optB88-vdW gives chalcopyrite ZnSnAs2 (I-42d) a unit cell volume (16 atoms) of 428.5 Å³.

HSE06 predicts that the cesium chromium fluoride Cs3CrF6 (Fm-3m, cubic) has a unit cell volume (40 atoms) of 852.8 Å³.